Calculated properties

Formula, Symmetry, Method, Sommerfeld coefficient γ [mJ/(mol K²)]
C15 HfNi2, Fd-3m, PBEsol+DMFT, 4.536